DFT results

* ordered Cd0.5Zn0.5Se (11-3) [#8], CdZnSe2 termination above CdZnSe2, from the bulk band edges: HSE06 surface ionization energy 6.2 eV
* rock-salt SrS [Fm-3m], (110) surface, ending in SrS over SrS, from the bulk band edges: r2SCAN+rVV10 surface ionization energy 4.9 eV
* NiV2O6 [C2/c], (100) surface, ending in 2 O over V and O, from the bulk band edges: r2SCAN+U surface ionization energy 9.3 eV
* BaPd2Se4 (001) [#11], BaSe termination above Se, from the bulk band edges: r2SCAN+rVV10 surface ionization energy 3.6 eV
* Cs5AuAs2 (11-20) [#166], 9.2 Å slab: HSE12 surface ionization energy 2.2 eV
* RhSi3P3 (001) [#4], P termination above SiP, from the bulk band edges: r2SCAN surface ionization energy 5.7 eV
* ditin trioxide [#148], 2D sheet, 2-layer: r2SCAN surface ionization energy 5.6 eV
* Cr2Se2S [P21/m], (10-1) surface: r2SCAN+rVV10 surface ionization energy 5.5 eV